Simulation summary

ZrAg₂Te₃ in C2/m, monoclinic by r²SCAN+rVV10 → electron DOS mass mde 2.7 m_0, conduction-band effective DOS at 300 K 1.1e+20 per cm³, energy offset of the second conduction band from the first 0.27 eV, hole effective mass 0.38 m_0, effective hole mass for density of states calculations 0.64 m_0, effective density of states in the valence band at 300 K 1.3e+19 per cm³
NbScGe in P4/nmm, tetragonal by PBEsol → enthalpy of formation -0.69 eV/atom
a-ZrO₂-SiO₂-Y₂O₃ (30.5 mol% SiO₂ and 5.3 mol% Y₂O₃, balance ZrO₂) by r²SCAN with HSE06's shift (remark: a learned potential made the glass) → computed Tauc gap energy ET 5.403 eV, refractive index at 633 nm 1.949
Bi₁₂GeO₂₀ in I23, cubic by revPBE+D3 → computed band-gap energy 2.46 eV; vs experiment: optical gap = 3.0 eV (absorption edge, approximate)
a-Hf₀.₅₈La₀.₂₈Si₀.₀₈Ba₀.₀₆O₁.₄₅N₀.₂₄ by r²SCAN+rVV10 (remark: a learned potential made the glass) → mass density (ρ) 7.73 g/cm3
ordered Hf₀.₅Zr₀.₅O₂ in Pc, monoclinic, Mg-W pair (Mg_Hf–W_Hf), atomically ordered alloy by PBE0 (remark: some electrons of Mg_Hf–W_Hf(-5) may be the host's own; Mg_Hf–W_Hf(-5) may not be converged) → (3-/5-) defect level above the top of the valence band 5.68 eV
Ga₄Zn₃PdCa₂ in P4̄m2, tetragonal by r2SCAN → minimum zinc–gallium bond distance d_min 2.46 Å, minimum palladium–gallium bond distance d_min 2.52 Å, minimum calcium–zinc bond distance d_min 3.22 Å
RhCa₂Sr in Pnma, orthorhombic by r2SCAN → elastic constant C44 6.7 GPa, elastic constant C55 17.7 GPa, elastic constant C66 21.9 GPa
P-421c Pd4S(001) on Im-3m W(100) by r²SCAN+rVV10 → ideal work of separation 5.48 J/m2, smallest cross-interface atomic separation 2.64 Å, interfacial contact potential 0.349 eV
Cu3Ni3Sn2 in P-6m2, 1 + 1 superlattice by LAK → density of electronic states g(E) within roughly 0.4 eV on either side of the Fermi level 0.514 states/eV per atom
LaGdH2I4 in P-6m2 by r²SCAN+rVV10 → enthalpy of formation -1.44 eV/atom
Sn₂Ca₆ON in Fm3̄m, cubic by r2SCAN → atomic volume 22.8 Å³ per atom
Ti2VPd9 in P4/mmm by r2SCAN → electric field gradient Vzz at Ti -0.12 ×10²¹ V/m², (Vxx − Vyy)/Vzz at the Ti site 0.00, Ti quadrupolar coupling magnitude 0.730 MHz, highest Ti NQR frequency 0.157 MHz, electric field gradient Vzz at V 0.81 ×10²¹ V/m², (Vxx − Vyy)/Vzz at the V site 0.00
Tl2SiSe3 in P-1 by r²SCAN and r²SCAN+rVV10 → high-frequency relative permittivity 7.50, ionic dielectric constant 12.0, index of refraction 2.74, linear birefringence 0.290, below-gap reflectance 0.216, electronic polarizability 28.0 Å³ per formula unit
lead diselenide in I4/mcm, tetragonal by GFN1-xTB (tight binding) → lowest zone-centre optic mode frequency (negative when imaginary) 34.77 cm^-1
ordered Sc₃.₅In₁.₅N in Cmmm, orthorhombic by r2SCAN → square root of the per-axis mean-square displacement (MSD) of Sc at 298 K 0.074 Å, square root of the per-axis mean-square displacement (MSD) of In at 298 K 0.079 Å, square root of the per-axis mean-square displacement (MSD) of N at 298 K 0.071 Å
CsTbZnS3 in Cmcm by HSE06 (remark: 4f levels left out) → computed minimum direct energy gap 3.64 eV
SnMgBaSb₂ in Cmc2₁, orthorhombic by HSE06+SOC → undoped conductivity σ divided by scattering time τ at 300 K 41 ×10¹⁸ per Ω m s, undoped conductivity σ divided by scattering time τ at 600 K 42 ×10¹⁸ per Ω m s, undoped conductivity σ divided by scattering time τ at 900 K 44 ×10¹⁸ per Ω m s
BeCdO₂ in Pna2₁, orthorhombic by r2SCAN → calculated density 6.07 g/cm3, ΔE vs. competing phases 90 meV atom⁻¹, energy of cohesion 4.67 eV/atom
crystalline Hf3ZrC4 on amorphous ZrO2 by r²SCAN with HSE06 band edges (remark: a learned potential made the glass; doubtful) → p-SBH 3.422 eV
Pt2Si on AlN(10-10) by r2SCAN → interfacial energy 1.88 J/m2
CuAs₂ in P2₁/c, monoclinic by HSE06 → computed band-gap energy 1.13 eV
ScSbTe₃ in Pnma, orthorhombic, Zr on the Sc site (Zr_Sc), defect formation energy minimized over growth conditions by r²SCAN+rVV10 with HSE06 band edges → formation energy (charge +1, Fermi level at VBM) -0.23 eV, formation energy (charge 0, Fermi level at VBM) 0.72 eV, formation energy (charge -1, Fermi level at VBM) 1.86 eV, formation energy (charge -3, Fermi level at VBM) 5.07 eV
C₁₇H₁₅CdNO₆ in C2/c, monoclinic, neutral O-site vacancy (V_O), 8f site at (0.03, 0.35, 0.58), O-rich conditions by r²SCAN+rVV10 → formation energy without structural relaxation 4.59 eV, change in net magnetisation 0.0 μB
SrFI on HfSe3 by r²SCAN+rVV10 → binding energy per unit area 11.7 meV/Å^2, d_int 3.72 Å, interface dipole -0.0237 eV
low quartz (silica), interstitial Au atom (Auᵢ) by HSE06 (remark: further charges may be stable) → (2+/+) defect level above the top of the valence band 0.68 eV, (2+/+) defect level below the bottom of the conduction band 7.13 eV, (+/-) defect level above the top of the valence band 5.06 eV, (+/-) defect level below the bottom of the conduction band 2.75 eV
Ba4Zr3O10 in I4/mmm by PBEsol → enthalpy of formation -3.35 eV/atom
Sr2Ca6Pt in Fm-3m by r2SCAN → reflectivity (450 nm) 59 %, reflectivity (550 nm) 68 %, reflectivity (633 nm) 68 %, reflectivity (650 nm) 68 %
Bi₂DyO₄Br in P4/mmm, tetragonal, temperature: 300 K by r2SCAN → median speed of the phonons responsible for heat conduction along the easiest heat-flow direction 1.9 km s⁻¹, median τ of heat-carrying phonons along the κ_max direction 18 ps
Na3Ag2AuF6 in C2/m by r²SCAN+D3(BJ)-ATM (remark: without LO-TO splitting) → highest Γ-point phonon frequency 520 cm^-1
Pd₉V₂Y in P4/mmm, tetragonal, neutral vanadium on the Pd site (site 3 of 4), 24-atom host supercell by PBEsol → greatest distance moved by any host atom 0.055 Å
C₂₂H₂₄CuN₆O₁₀ in P1̄, triclinic by r²SCAN+rVV10 → Js 0.020 T